First-principles data

FeCo3Ga4 (No. 123) was studied in r²SCAN, where its unit-cell volume (Z = 1) equals 95.60 Å³ and its volume per atom equals 11.95 Å³.
LaPd2SbAs (No. 63) was studied in HISS, where its unit-cell volume (20 atoms) equals 419.3 Å³.
Within PBE, LaRh (No. 194) is found to have a unit-cell volume of 100.5 Å³ and a number of atoms in the cell of 4.
Within PBE, Cs2MnHgF6 (No. 225) is found to have a unit-cell volume (Z = 4) of 895.3 Å³.
Within PBE, HgZnS2 (No. 156) is found to have a unit-cell volume of 93.67 Å³, a number of formula units Z of 1 and a volume per atom of 23.42 Å³.
LiO3 (No. 44) was studied in r²SCAN+rVV10, where its unit-cell volume equals 75.60 Å³ and its number of atoms in the cell equals 8.
Within PBE, IrCo2Si6 (No. 71) is found to have a unit-cell volume of 246.6 Å³ and a number of formula units Z of 2.
Cu2BeSiSe4 (No. 121) was studied in r²SCAN, where its unit-cell volume (Z = 2) equals 315.4 Å³.